First-principles data

## L12 TaCo₃ [Pm-3m], +2.4% (111) biaxial strain
LDA results
lowest optical phonon at the zone centre (negative if imaginary): 159.4 cm⁻¹

## HfSiO₄(100)/AgGaSe₂(101)
r²SCAN+rVV10 with HSE06 band edges results
valence offset (film less substrate): -3.43 eV
conduction offset (film less substrate): 2.47 eV